Calculated properties

1. Sr₃Ca₄Mg [P4/mmm]: r²SCAN volume of the conventional unit cell 360.3 Å³, number of atoms in the cell 8, volume per atom 45.04 Å³
2. Zr₂MgIn [I4/mmm]: GGA-PBEsol volume of the conventional unit cell 168.9 Å³, number of atoms in the cell 8, volume per atom 21.11 Å³